formula	space group	functional	remark	result
CaSc2Se4	P2/m, no. 10	HSE06 with spin–orbit coupling	-	S_undoped(900 K) with DOS scattering 106 μV K⁻¹
Bi3AsS6	Cmc21, no. 36	HSE06 with spin–orbit coupling	-	S_undoped(900 K) with DOS scattering -142 μV K⁻¹
α-Sn	Fd-3m	r2SCAN with spin–orbit coupling	The undoped crystal's own electrons and holes change the coefficient by 10 μV/K or more up to 10¹⁹ per cm³ at 300 K, up to 10²⁰ at 600 K and up to 10²⁰ at 900 K, and the second set's often at heavier doping and lower temperature too. Those values, of which some even have their sign reversed, hang on the overlap, and on giving electrons and holes the same relaxation time. r2SCAN can close a real gap. HSE06 gives these bands no gap	S_undoped(300 K) with DOS scattering -39 μV K⁻¹; S_undoped(600 K) with DOS scattering -49 μV K⁻¹; S_undoped(900 K) with DOS scattering -53 μV K⁻¹
CuSi2P3	Cc, no. 9	r2SCAN with spin–orbit coupling	The undoped crystal's own electrons and holes change the coefficient by 10 μV/K or more up to 10¹⁸ per cm³ at 600 K and up to 10¹⁹ at 900 K, and the second set's often at heavier doping and lower temperature too. Those values, of which some even have their sign reversed, hang on the gap, and on giving electrons and holes the same relaxation time. r2SCAN usually makes a gap too narrow. HSE06 gives these bands a gap of 0.98 eV	S_undoped(300 K) with DOS scattering -531 μV K⁻¹; S_undoped(600 K) with DOS scattering -279 μV K⁻¹; S_undoped(900 K) with DOS scattering -171 μV K⁻¹
CaMgGe	P-62m, no. 189	r2SCAN with spin–orbit coupling	The undoped crystal's own electrons and holes change the coefficient by 10 μV/K or more up to 10¹⁸ per cm³ at 300 K, up to 10¹⁹ at 600 K and up to 10²⁰ at 900 K, and the second set's often at heavier doping and lower temperature too. Those values, of which some even have their sign reversed, hang on the gap, and on giving electrons and holes the same relaxation time. r2SCAN usually makes a gap too narrow. HSE06 gives these bands a gap of 0.24 eV	S_undoped(300 K) with DOS scattering -138 μV K⁻¹; S_undoped(600 K) with DOS scattering -90 μV K⁻¹; S_undoped(900 K) with DOS scattering -71 μV K⁻¹
AgRhS2	P21/m, no. 11	r2SCAN with spin–orbit coupling	The undoped crystal's own electrons and holes change the coefficient by 10 μV/K or more up to 10¹⁸ per cm³ at 600 K and up to 10¹⁹ at 900 K, and the second set's often at heavier doping and lower temperature too. Those values, of which some even have their sign reversed, hang on the gap, and on giving electrons and holes the same relaxation time. r2SCAN usually makes a gap too narrow. HSE06 gives these bands a gap of 1.62 eV	S_undoped(600 K) with DOS scattering -755 μV K⁻¹; S_undoped(900 K) with DOS scattering -516 μV K⁻¹
Ba2PdO3	Immm, no. 71	r2SCAN with spin–orbit coupling	The undoped crystal's own electrons and holes change the coefficient by 10 μV/K or more up to 10¹⁸ per cm³ at 300 K, up to 10²⁰ at 600 K and up to 10²⁰ at 900 K, and the second set's often at heavier doping and lower temperature too. Those values, of which some even have their sign reversed, hang on the gap, and on giving electrons and holes the same relaxation time. r2SCAN usually makes a gap too narrow. HSE06 gives these bands a gap of 1.70 eV	S_undoped(300 K) with DOS scattering -512 μV K⁻¹; S_undoped(600 K) with DOS scattering -288 μV K⁻¹; S_undoped(900 K) with DOS scattering -228 μV K⁻¹
HgCd2Se3	Cc, no. 9	HSE06 with spin–orbit coupling	-	S_undoped(600 K) with DOS scattering -662 μV K⁻¹; S_undoped(900 K) with DOS scattering -432 μV K⁻¹
niobium oxydiiodide (NbOI2)	C2, no. 5	HSE06 with spin–orbit coupling	-	S_undoped(900 K) with DOS scattering -745 μV K⁻¹
Zn4InGaO7	P63/mmc	r2SCAN with spin–orbit coupling	-	S_undoped(900 K) with DOS scattering -810 μV K⁻¹
AgTeSe3	C2/m	HSE06 with spin–orbit coupling	-	S_undoped(300 K) with DOS scattering -288 μV K⁻¹; S_undoped(600 K) with DOS scattering -171 μV K⁻¹; S_undoped(900 K) with DOS scattering -124 μV K⁻¹
Zn4O3S	I-42m, no. 121	r2SCAN with spin–orbit coupling	-	S_undoped(900 K) with DOS scattering -694 μV K⁻¹
Sr2MgBiP	Cmc21, no. 36	HSE06 with spin–orbit coupling	-	S_undoped(600 K) with DOS scattering 184 μV K⁻¹; S_undoped(900 K) with DOS scattering 35 μV K⁻¹
CaCuScTe3	P21/m, no. 11	HSE06 with spin–orbit coupling	-	S_undoped(900 K) with DOS scattering -96 μV K⁻¹
hexagonal zinc telluride	P63mc, no. 186	r2SCAN with spin–orbit coupling	-	S_undoped(900 K) with DOS scattering -847 μV K⁻¹
BeAlB	F-43m, no. 216	r2SCAN with spin–orbit coupling	The undoped crystal's own electrons and holes change the coefficient by 10 μV/K or more up to 10²⁰ per cm³ at 300 K, up to 10²⁰ at 600 K and up to 10²⁰ at 900 K, and the second set's often at heavier doping and lower temperature too. Those values hang on the gap, and on giving electrons and holes the same relaxation time. r2SCAN can close a real gap. HSE06 gives these bands a gap of 0.24 eV	S_undoped(300 K) with DOS scattering -55 μV K⁻¹; S_undoped(600 K) with DOS scattering -49 μV K⁻¹; S_undoped(900 K) with DOS scattering -42 μV K⁻¹
Bi2O2Se	I4/mmm	r2SCAN with spin–orbit coupling	The undoped crystal's own electrons and holes change the coefficient by 10 μV/K or more up to 10¹⁸ per cm³ at 600 K and up to 10¹⁹ at 900 K, and the second set's often at heavier doping and lower temperature too. Those values, of which some even have their sign reversed, hang on the gap, and on giving electrons and holes the same relaxation time. r2SCAN usually makes a gap too narrow. HSE06 gives these bands a gap of 0.82 eV	S_undoped(600 K) with DOS scattering -453 μV K⁻¹; S_undoped(900 K) with DOS scattering -291 μV K⁻¹
LaYCu2O2Te2	P4mm	r2SCAN with spin–orbit coupling	-	S_undoped(900 K) with DOS scattering 309 μV K⁻¹
In3AsSe3	Cm	HSE06 with spin–orbit coupling	-	S_undoped(600 K) with DOS scattering -724 μV K⁻¹; S_undoped(900 K) with DOS scattering -472 μV K⁻¹
rubidium hexachloroplumbate(IV) (Rb2PbCl6)	Fm-3m, no. 225	r2SCAN with spin–orbit coupling	-	S_undoped(900 K) with DOS scattering -799 μV K⁻¹
AgSbTe2	R-3m	r2SCAN with spin–orbit coupling	The undoped crystal's own electrons and holes change the coefficient by 10 μV/K or more up to 10²¹ per cm³ at 300 K, up to 10²¹ at 600 K and up to 10²¹ at 900 K, and the second set's often at heavier doping and lower temperature too. Those values hang on the overlap, and on giving electrons and holes the same relaxation time. r2SCAN can close a real gap. HSE06 gives these bands no gap	S_undoped(300 K) with DOS scattering -13 μV K⁻¹; S_undoped(600 K) with DOS scattering -27 μV K⁻¹; S_undoped(900 K) with DOS scattering -30 μV K⁻¹
K2AgP	Cmcm, no. 63	r2SCAN with spin–orbit coupling	The undoped crystal's own electrons and holes change the coefficient by 10 μV/K or more up to 10¹⁸ per cm³ at 900 K, and the second set's often at heavier doping and lower temperature too. Those values hang on the gap, and on giving electrons and holes the same relaxation time. r2SCAN usually makes a gap too narrow. HSE06 gives these bands a gap of 1.83 eV	S_undoped(900 K) with DOS scattering -811 μV K⁻¹
Ag2CuSbS4	I-42m, no. 121	r2SCAN with spin–orbit coupling	The undoped crystal's own electrons and holes change the coefficient by 10 μV/K or more up to 10¹⁹ per cm³ at 300 K, up to 10²⁰ at 600 K and up to 10²⁰ at 900 K, and the second set's often at heavier doping and lower temperature too. Those values, of which some even have their sign reversed, hang on the gap, and on giving electrons and holes the same relaxation time. r2SCAN usually makes a gap too narrow. HSE06 gives these bands a gap of 0.68 eV	S_undoped(300 K) with DOS scattering -43 μV K⁻¹; S_undoped(600 K) with DOS scattering -21 μV K⁻¹; S_undoped(900 K) with DOS scattering -10 μV K⁻¹
wurtz-stannite Ag2CdSnS4	-	HSE06 with spin–orbit coupling	-	S_undoped(900 K) with DOS scattering -786 μV K⁻¹
BaCuP	P63/mmc, no. 194	HSE06 with spin–orbit coupling	-	S_undoped(300 K) with DOS scattering 49 μV K⁻¹; S_undoped(600 K) with DOS scattering 50 μV K⁻¹; S_undoped(900 K) with DOS scattering 44 μV K⁻¹
Al2GeTe4	I-4, no. 82	r2SCAN with spin–orbit coupling	The undoped crystal's own electrons and holes change the coefficient by 10 μV/K or more up to 10¹⁸ per cm³ at 600 K and up to 10¹⁹ at 900 K, and the second set's often at heavier doping and lower temperature too. Those values hang on the gap, and on giving electrons and holes the same relaxation time. r2SCAN usually makes a gap too narrow. HSE06 gives these bands a gap of 0.88 eV	S_undoped(300 K) with DOS scattering -495 μV K⁻¹; S_undoped(600 K) with DOS scattering -218 μV K⁻¹; S_undoped(900 K) with DOS scattering -121 μV K⁻¹
Ba2ZnBiAs	P21/m, no. 11	r2SCAN with spin–orbit coupling	The undoped crystal's own electrons and holes change the coefficient by 10 μV/K or more up to 10¹⁸ per cm³ at 600 K and up to 10¹⁹ at 900 K, and the second set's often at heavier doping and lower temperature too. Those values hang on the gap, and on giving electrons and holes the same relaxation time. r2SCAN usually makes a gap too narrow. HSE06 gives these bands a gap of 0.57 eV	S_undoped(300 K) with DOS scattering 634 μV K⁻¹; S_undoped(600 K) with DOS scattering 323 μV K⁻¹; S_undoped(900 K) with DOS scattering 218 μV K⁻¹